* P63/mmc Hf(0001) on F-43m BAs(111)A, fit 3: r2SCAN+rVV10 minimum interfacial distance 2.30 Å, interface dipole -0.150 eV
* orthorhombic PtSi(011) on a tetragonal NbP(001) substrate: r2SCAN+rVV10 minimum interfacial distance 2.51 Å
* P-4m2 Si3Ge(110) [diamond structure (100)] on Pnma Sb2Se3(100): r2SCAN+rVV10 minimum interfacial distance 2.23 Å, interface dipole -0.62 eV
* face-centered cubic Al(100) on a tetragonal PbTiO3(210) substrate, lattice match 3: r2SCAN+rVV10 minimum interfacial distance 1.79 Å, interface dipole 0.686 eV
* P63/mmc Ti2GaN(10-10) on R-3m BaSiF6(11-20): r2SCAN+rVV10 minimum interfacial distance 2.15 Å, interface dipole 0.73 eV
* cubic TiN(100) on a tetragonal ZnGeP2(110) substrate: r2SCAN+rVV10 minimum interfacial distance 2.62 Å, interface dipole -2.40 eV
* cubic Sc3InN(100) on a cubic CsCl(110) substrate: r2SCAN+rVV10 minimum interfacial distance 2.74 Å, interface dipole 2.15 eV
* tetragonal NbPd3(101) on a zircon-type HfSiO4(101) substrate: r2SCAN+rVV10 minimum interfacial distance 2.09 Å, interface dipole 1.51 eV
* tetragonal ZrSiS(001) on a monoclinic Rb2PaF7(20-1) substrate: r2SCAN+rVV10 minimum interfacial distance 2.25 Å, interface dipole 0.360 eV
* P6/mmm LaCu2(0001) on P-3m1 Ge2Sb2Te5(0001): r2SCAN+rVV10 minimum interfacial distance 3.31 Å, interface dipole -1.34 eV
* Fm-3m Co2FeGa(110) on Pm-3m BaNbO3(110): r2SCAN+rVV10 minimum interfacial distance 1.89 Å
* trigonal Sc2C(10-10) on a monoclinic YTaO4(001) substrate: r2SCAN+rVV10 minimum interfacial distance 2.04 Å, interface dipole -0.83 eV
* tetragonal ThOTe(001) on a cubic MgAl2O4(100) substrate: r2SCAN+rVV10 minimum interfacial distance 2.41 Å, interface dipole -0.11 eV
* Fm-3m CoSi2(111) on I4/m Ga2Te5(101): r2SCAN+rVV10 minimum interfacial distance 2.37 Å, interface dipole 0.75 eV
* hexagonal MgB2(0001) on a polar orthorhombic ZrO2(100) substrate: r2SCAN+rVV10 minimum interfacial distance 1.50 Å, interface dipole 1.09 eV
* hexagonal TaSi2(0001) on a trigonal La2O3(0001) substrate: r2SCAN+rVV10 minimum interfacial distance 2.00 Å, interface dipole 1.31 eV
* hexagonal Pt2Ge(10-11) on a tetragonal TaAs(001) substrate: r2SCAN+rVV10 minimum interfacial distance 2.58 Å, CPD 0.84 eV
* Pcca BiGaO3(010) on P3221 SiO2(10-10): r2SCAN+rVV10 minimum interfacial distance 1.61 Å
* Pnma IrGe(001) on Pna21 CdP2(100): r2SCAN+rVV10 minimum interfacial distance 2.38 Å, interface dipole 0.80 eV
* Fm-3m Ir(111) on P42/mnm ZnF2(101): r2SCAN+rVV10 minimum interfacial distance 2.15 Å, interface dipole -0.489 eV
* Pnma Ru4Si3(001) on P21/c Sr2B2O5(001): r2SCAN+rVV10 minimum interfacial distance 1.95 Å, interface dipole 2.73 eV
* cubic ScAl3(111) on a rhombohedral GeSb2Te4(0001) substrate: r2SCAN+rVV10 minimum interfacial distance 2.84 Å
* orthorhombic ScGe(010) on a tetragonal Cu2ZnGeSe4(001) substrate: r2SCAN+rVV10 minimum interfacial distance 2.61 Å, interface dipole -1.28 eV
* fcc Co(110) on a tetragonal CaMoO4(112) substrate: r2SCAN+rVV10 minimum interfacial distance 1.94 Å, interface dipole 0.397 eV
* body-centered cubic V(100) on a tetragonal BaZrN2(001) substrate: r2SCAN+rVV10 minimum interfacial distance 1.98 Å, interface dipole 3.24 eV
* body-centered cubic Mo(100) on a cubic antiperovskite Na3OCl(100) substrate: r2SCAN+rVV10 minimum interfacial distance 2.01 Å, interface dipole 2.37 eV
* Fm-3m Cu(111) on Pnma YCuS2(001): r2SCAN+rVV10 minimum interfacial distance 2.33 Å, interface dipole 0.673 eV
* fcc Ni(111) on an orthorhombic AlInN2(010) [wurtzite (10-10)] substrate: r2SCAN+rVV10 minimum interfacial distance 1.96 Å, interface dipole 0.74 eV
* Pm-3n Cr3Si(110) on F-43m GaAs(110): r2SCAN+rVV10 minimum interfacial distance 2.30 Å, interface dipole -0.333 eV
* Pm-3m CsAu(100) on Fd-3m Si(100): r2SCAN+rVV10 minimum interfacial distance 2.39 Å, interface dipole -0.851 eV
* hexagonal Zr(0001) on a cubic Ag2MoO4(111) substrate: r2SCAN+rVV10 minimum interfacial distance 2.00 Å, interface dipole -1.62 eV
* trigonal GeO2(10-11) on a bixbyite Ho2O3(100) substrate: r2SCAN+rVV10 minimum interfacial distance 1.71 Å